Calculated properties

Pb2SeS (C2/m) by DFT (LDA) → θD^el 226.7 K
KIrO2 (P-3m1) by DFT-r2SCAN → θD^el 360.1 K